Simulation summary

compound	space group	functional	unit cell volume [Å³]	number of formula units Z
IrCo5Ni4	P3m1	PBEsol	109.6	1